Computed values

Q: What does hybrid DFT (HSE06) give for C<sub>38</sub>H<sub>24</sub>Co<sub>2</sub>N<sub>6</sub>O<sub>10</sub> (P-1)?
A: The theoretical band gap is 3.3 eV.

Task: estimate the r²SCAN+U result for the magnesium vanadium oxide MgV<sub>3</sub>O<sub>8</sub> (Cm).
Answer: E<sub>hull</sub> 66 meV per atom and crystallographic density D<sub>x</sub> 3.69 g/cc
When MgV3O8 (orthorhombic) is measured, the density is 3.39 g/cm³ (observed).

Task: estimate the r²SCAN+rVV10 result for Sb<sub>2</sub>Te<sub>2</sub>S (R-3m).
Answer: lattice thermal conductivity κ<sub>a</sub> at room temperature from r2SCAN BTE calculations 2.08 W/(m K), BTE-calculated b-direction phonon thermal conductivity κ<sub>ph</sub> at room temperature in r2SCAN 2.08 W/(m K), lattice contribution to the c-axis thermal conductivity at room temperature from Boltzmann transport theory at the r2SCAN level 0.55 W/(m K), phonon mean-free-path at a normalised accumulated thermal conductivity of 0.5 at room temperature (Peierls–Boltzmann equation, r²SCAN) 15.5 nm, four-phonon scattering rate of heat-carrying phonons normalized to their total rate at room temperature (Boltzmann equation, r2SCAN functional) 14.0 % and max. principal κ<sub>L</sub> (300 K, BTE, r2SCAN) 2.08 W/(m K)

Q: What does r²SCAN+rVV10 give for I-42d CuInS<sub>2</sub>(110) on top of F-43m DyNiSb(110)?
A: The W<sub>sep</sub> is 1.47 J/m2, the d<sub>min</sub> (film–substrate) is 2.29 Å and the interface dipole is 1.19 eV.

Task: estimate the HSE06 + SOC result for ordered HgTe<sub>0.25</sub>S<sub>0.75</sub> (Pmn2<sub>1</sub>).
Answer: largest eigenvalue of the hole effective mass tensor 1.4 m_0, m*<sub>DOS</sub>,h 0.62 m_0 and valence band effective density of states N<sub>v</sub> at room temperature 1.2e+19 per cm³

Task: estimate the hybrid DFT (HSE06) result for a substitutionally disordered alloy of In<sub>0.9</sub>Sc<sub>0.1</sub>TaO<sub>4</sub> (P2/c).
Answer: theoretical band gap in the presence of spin-orbit coupling 5.33 eV, theoretical smallest direct band-gap energy E<sub>g</sub>,dir 5.64 eV and theoretical bowing parameter b of the energy gap 0.66 eV

Q: What does r²SCAN+rVV10 give for IrBrF<sub>2</sub> (C2/m)?
A: The layer exfoliation energy is 14.7 meV/Å^2, the E<sub>exf</sub> per atom is 52 meV per atom and the ionization potential (IP) of the isolated layer is 6.24 eV.

Q: What does DFT (r2SCAN) give for intermetallic HfTiRuIr (F-43m)?
A: The formation energy is -0.8 eV/atom.

Task: estimate the DFT (r2SCAN) result for intermetallic BaZrZn<sub>4</sub> (P6/mmm).
Answer: elastic shear modulus 29.4 GPa, Young's modulus E 75.9 GPa, Poisson's ratio ν 0.29, crystallographic density D<sub>x</sub> 6.11 g/cc, modulus of hydrostatic compression 59.4 GPa and A<sub>U</sub> 2.1

Task: estimate the DFT (r2SCAN) result for the tantalum copper germanide Ta<sub>5</sub>Cu<sub>4</sub>Ge<sub>4</sub> (I4/m).
Answer: density of states at the Fermi level 0.26 per eV per atom

Task: estimate the hybrid DFT (HSE06) result for the cesium manganese iron oxide Cs<sub>4</sub>MnFe<sub>3</sub>O<sub>8</sub> (P-4).
Answer: maximum local moment m<sub>max</sub> 3.73 Bohr magnetons, μ<sub>0M</sub> 0.04 T and energy of the lowest non-ferromagnetic order relative to the ferromagnetic state -246 meV per magnetic atom

Q: What does DFT (r2SCAN) give for intermetallic Ni<sub>5</sub>ZnGa<sub>2</sub> (Cmmm)?
A: The density of states at the Fermi level is 0.27 per eV per atom.

Q: What does DFT (r2SCAN) give for intermetallic Y<sub>6</sub>PdAg<sub>5</sub> (Cmmm)?
A: The wavelength of the dip in reflectivity is 390 nm and the minimum reflectance of the dip is 26 %.

Task: estimate the DFT (r2SCAN) result for Sr2Pd5Cu5 (Pmmm).
Answer: reflectance at 450 nm 48 %, reflectance at 550 nm 50 %, reflectance at 633 nm 55 % and reflectance at 650 nm 56 %

Task: estimate the DFT (PBEsol) result for ZnPbSn2Te4 (P2/m).
Answer: wavenumber of the lowest-lying optical phonon at the Brillouin zone centre (negative if imaginary) -42.75 cm^-1

Q: What does r²SCAN+rVV10 with HSE06 band edges give for a sulfur-on-bismuth antisite (S<sub>Bi</sub>) in Bi<sub>2</sub>Se<sub>2</sub>S (R3m) (lattice site 3a (0 0 0.2), growth environment most favourable for its incorporation)?
A: The defect formation energy with E<sub>F</sub> halfway between the VBM and CBM is 1.10 eV.

Q: What does DFT (r2SCAN) give for the potassium lead mercury oxide K<sub>2</sub>PbHgO<sub>4</sub> (P2/m)?
A: The asymmetry parameter of the electric field gradient at Pb is 0.98.

Task: estimate the DFT (r2SCAN) result for HfTi2AuN (P4/mmm).
Answer: Re ε<sub>r</sub> at 633 nm wavelength 2.2 and imaginary part of the dielectric constant at a wavelength of 633 nm 22

Q: What does r²SCAN+rVV10 give for Fm-3m ScSe(100) on top of Ima2 Sr<sub>2</sub>In<sub>2</sub>O<sub>5</sub>(100)?
A: The d<sub>min</sub> (film–substrate) is 1.82 Å and the interface dipole is 0.202 eV.

Task: estimate the DFT (r2SCAN) result for Ni<sub>2</sub>SbTe (P-6m2).
Answer: optical absorption per unit volume of a small spherical particle in water between 400 and 700 nm 22 μm²/μm³ and optical absorption per unit volume of a small spherical particle in water between 700 and 1350 nm 4.2 μm²/μm³

Task: estimate the DFT (r2SCAN) result for the nickel ruthenium copper silicide NiRuCuSi (F-43m).
Answer: mean Bader charge on nickel atoms -0.09 e, mean Bader charge on ruthenium atoms -0.66 e, mean Bader charge on copper atoms 0.17 e and mean Bader charge on silicon atoms 0.58 e

Q: What does hybrid DFT (HSE06) give for Ti3Pb (P63/mmc)?
A: The average volume per atom is 18 Å³/atom.

Task: estimate the DFT (r2SCAN) result for intermetallic CuAg<sub>2</sub>Au (I4/mmm).
Answer: bulk elastic modulus 125 GPa

Q: What does hybrid DFT (HSE06) give for CsClO<sub>4</sub> (cesium perchlorate) (I-4)?
A: The theoretical band gap is 7.6 eV.